DFT results

Crystal, Space group, System, Theory, Remark, Result, lab value
PdSiS₃, "C2/m, monoclinic", -, r2SCAN+rVV10, -, isochoric heat capacity (50 K) 22.5 J/(mol K); isochoric heat capacity (100 K) 51.5 J/(mol K); isochoric heat capacity (200 K) 89.0 J/(mol K); isochoric heat capacity (298 K) 105.0 J/(mol K); isochoric heat capacity (600 K) 119.0 J/(mol K); isochoric heat capacity (1000 K) 122.5 J/(mol K), -
IrCo₃, "Imm2, orthorhombic", biaxially strained by -1.6% in the (001) plane, PBEsol+DMFT, -, electronic heat capacity coefficient γ 43.20 mJ/(mol K²), -
MgTi₂Sn, "P4/mmm, tetragonal", lattice fixed to that of MgSc₂Sn, PBEsol+DMFT, -, electronic heat capacity coefficient γ 28.440 mJ/(mol K²), -
"amorphous germanium-selenium-sulfur (42 at.% Ge, 23 at.% Se and 35 at.% S)", -, -, r2SCAN+rVV10, a learned potential made the glass, vibrational entropy at 300 K 4.23 k_B per atom; zero-point energy 34.1 meV/atom, -
Mg2Pd8Ag, C2/m, -, r²SCAN, -, energy above hull 27 meV/atom; cohesive energy 3.89 eV/atom; states at Fermi level 0.69 per eV per atom; unenhanced Sommerfeld coefficient 17.8 mJ/(mol K²); density 9.92 g/cm³, -
CePt₄Ge₁₂, "Im3̄, cubic", -, r²SCAN, -, energy above hull 16 meV/atom; cohesive energy 4.71 eV/atom; states at Fermi level 0.60 per eV per atom; unenhanced Sommerfeld coefficient 23.8 mJ/(mol K²); density 9.21 g/cm³; formation energy with spin-orbit coupling -0.395 eV/atom, Sommerfeld coefficient = 105.1 mJ/(mol K²) (filled skutterudite)
OsBr₂Cl₈, "C2/m, monoclinic", -, r2SCAN+rVV10, -, energy above hull 30 meV/atom; cohesive energy 2.41 eV/atom; states at Fermi level 0.26 per eV per atom; unenhanced Sommerfeld coefficient 6.7 mJ/(mol K²); density 3.46 g/cm³; formation energy with spin-orbit coupling -0.408 eV/atom, -
ReNiB₂, "Amm2, orthorhombic", -, PBEsol+DMFT, -, electronic heat capacity coefficient γ 3.340 mJ/(mol K²), -
Ta₅AlB₂, "I4/mcm, tetragonal", -, r²SCAN, -, energy above hull 42 meV/atom; cohesive energy 7.50 eV/atom; states at Fermi level 0.40 per eV per atom; unenhanced Sommerfeld coefficient 7.52 mJ/(mol K²); density 13.75 g/cm³; formation energy with spin-orbit coupling -0.542 eV/atom, -
BaPdZn, "P6̄m2, hexagonal", -, r²SCAN, -, energy above hull 7 meV/atom; cohesive energy 3.08 eV/atom; states at Fermi level 0.43 per eV per atom; unenhanced Sommerfeld coefficient 3.06 mJ/(mol K²); density 6.43 g/cm³, -
AgBiRuO₄, "Pnma, orthorhombic", -, "PET-OMat, harmonic, on a structure that the potential relaxed and DFT didn't", -, ratio of the lowest phonon gap's upper edge to its lower (1 if there is no gap) by a learned potential 1.05; zero-point energy by a learned potential 48.4 meV per atom; vibrational entropy at 298 K by a learned potential 198.8 J/(mol K), -
LiV₂O₄, "R3̄m, rhombohedral", -, r2SCAN+U, -, energy above hull 25 meV/atom; states at Fermi level 0.07 per eV per atom; unenhanced Sommerfeld coefficient 1.19 mJ/(mol K²); density 4.11 g/cm³, "LiV2O4 (spinel, Fd-3m): Sommerfeld coefficient = 399.7 mJ/(mol K²) (approximate, low-temperature heavy-fermion state, specific heat)"
ScPoBr, "Pmmn, orthorhombic", -, r2SCAN+rVV10, -, vibrational entropy (50 K) 24.0 J/(mol K); vibrational entropy (100 K) 57.0 J/(mol K); vibrational entropy (200 K) 101.7 J/(mol K); vibrational entropy (298 K) 129.9 J/(mol K); vibrational entropy (600 K) 181.5 J/(mol K); vibrational entropy (1000 K) 219.3 J/(mol K), -
RuNiPt₆, "I4/mmm, tetragonal", -, PBEsol+DMFT, -, electronic heat capacity coefficient γ 40.272 mJ/(mol K²), -
YAuGa₂, "Cmcm, orthorhombic", -, r²SCAN, -, energy above hull 4 meV/atom; cohesive energy 4.03 eV/atom; states at Fermi level 0.34 per eV per atom; unenhanced Sommerfeld coefficient 3.24 mJ/(mol K²); density 9.26 g/cm³; formation energy with spin-orbit coupling -0.743 eV/atom, -
211 MAX phase V₂AlC, -, element: C, "a learned potential, harmonic, at constant volume, without any electrons' part, on a structure that the potential relaxed and DFT didn't", -, harmonic heat capacity at 298 K by a learned potential 75.2 J/(mol K), -
CrB-type ThRu, -, -, r²SCAN, -, energy above hull 0.0 meV/atom; cohesive energy 6.66 eV/atom; states at Fermi level 0.60 per eV per atom; unenhanced Sommerfeld coefficient 2.84 mJ/(mol K²); density 12.4 g/cm³; formation energy with spin-orbit coupling -0.557 eV/atom, "formation enthalpy = -121.8 kJ/mol (orthorhombic, 298 K)"
Sc4CS2, Cmmm, -, r²SCAN, -, energy above hull 38 meV/atom; cohesive energy 5.72 eV/atom; states at Fermi level 0.45 per eV per atom; unenhanced Sommerfeld coefficient 7.35 mJ/(mol K²); density 3.30 g/cm³, -
ScCo2Al, Pm-3m, -, PBEsol+DMFT, -, electronic heat capacity coefficient γ 3.004 mJ/(mol K²), -
VPt₃, "Fmmm, orthorhombic", -, PBEsol+DMFT, -, electronic heat capacity coefficient γ 16.348 mJ/(mol K²), -
TaNb₂Cr₂Mo, "Cmmm, orthorhombic", -, PBEsol+DMFT, -, electronic heat capacity coefficient γ 13.302 mJ/(mol K²), -
Y₆AuTe₂, "P6̄2m, hexagonal", -, r2SCAN+rVV10, -, energy above hull 40 meV/atom; cohesive energy 4.79 eV/atom; states at Fermi level 0.95 per eV per atom; unenhanced Sommerfeld coefficient 20.16 mJ/(mol K²); density 6.66 g/cm³; formation energy with spin-orbit coupling -0.923 eV/atom, -
Ca₅InAl₂, "I4/mcm, tetragonal", -, r²SCAN, -, energy above hull 25 meV/atom; cohesive energy 2.82 eV/atom; states at Fermi level 0.56 per eV per atom; unenhanced Sommerfeld coefficient 10.56 mJ/(mol K²); density 2.42 g/cm³, -
NiPt, "R3̄m, rhombohedral", biaxially strained by +1.5% in the (101̄0) plane, PBEsol+DMFT, -, electronic heat capacity coefficient γ 25.50 mJ/(mol K²), "unstrained Pt0.5Ni0.5 (alloy, disordered fcc, Fm-3m): Sommerfeld coefficient = 12.81 mJ/(mol K²) (polycrystal, disordered, low-temperature specific heat)"
ordered Nb₃Al₀.₅Ga₀.₅, "Pm3̄, cubic", -, PBEsol+DMFT, -, electronic heat capacity coefficient γ 17.284 mJ/(mol K²), -
BaP, "C2/m, monoclinic", -, GGA-PBEsol, -, lowest optical phonon at the zone centre (negative if imaginary) 80.05 cm⁻¹; mean linear thermal expansion coefficient at 300 K 15.24 10⁻⁶/K; mean Grüneisen parameter at 300 K 1.331; heat capacity at constant pressure at 300 K 48.10 J/(mol K); entropy at 298.15 K 77.38 J/(mol K), -
SrAlSbO4, P-1, -, "PET-MAD, harmonic, at constant volume, on a structure that the potential relaxed and DFT didn't", -, harmonic heat capacity at 298 K by a learned potential 133.0 J/(mol K), -
Pd₂Ni, "P1̄, triclinic", -, PBEsol+DMFT, -, electronic heat capacity coefficient γ 35.07 mJ/(mol K²), -
Pd₅Cu₅B₂, "F4̄3m, cubic", -, r²SCAN, -, energy above hull 27 meV/atom; cohesive energy 4.52 eV/atom; states at Fermi level 0.29 per eV per atom; unenhanced Sommerfeld coefficient 8.2 mJ/(mol K²); density 9.95 g/cm³, -
Na₃Pb₂NpSe₆, "C2/m, monoclinic", -, r2SCAN+rVV10, -, cohesive energy 3.72 eV/atom; states at Fermi level 0.32 per eV per atom; unenhanced Sommerfeld coefficient 9.1 mJ/(mol K²); density 6.24 g/cm³; formation energy with spin-orbit coupling -1.117 eV/atom, -
P₁₂O₂₅, "P2₁/m, monoclinic", -, "r2SCAN+rVV10, harmonic, at constant volume", -, harmonic heat capacity at 298 K by r2SCAN 566 J/(mol K), -
Ni₇SiAs₂, "I4/mmm, tetragonal", -, PBEsol+DMFT, -, electronic heat capacity coefficient γ 12.96 mJ/(mol K²), -